First-principles data

[r2SCAN+rVV10] tetragonal Ga₄SnSb₂Te [#121]: maximum acousto-optic figure of merit M_2 for longitudinal waves = 185.40 10⁻¹⁵ s³/kg, maximum Brillouin figure of merit n⁷p²/(ρv) = 10453 10⁻⁹ m² s/kg, pressure coefficient of the mean refractive index = -69.17 10⁻³ per GPa, max. stress optical coefficient (SOC) = 17.58 per TPa